PbBi2Nb2O9 [Cmc2_1, no. 36] | r²SCAN | elastic constant (C44) 15.8 GPa | elastic constant (C55) 56.8 GPa | elastic constant (C66) 55.1 GPa
Y2CrN4 [P2_1/m, no. 11] | r²SCAN | mean electron effective mass 1.60 electron masses
SrSnSeS [Pmm2] | r²SCAN+rVV10 | energy above hull 61 meV/atom | cohesive energy 4.22 eV/atom | density 4.70 g/cm³ | formation energy with spin-orbit coupling -1.417 eV/atom
Cs4CuAuAs2 [C2/m, no. 12] | r²SCAN+SOC | valence spin splitting 0.00 meV | valence spin splitting coefficient α 0.00 eV Å | conduction spin splitting 0.00 meV | conduction spin splitting coefficient α 0.00 eV Å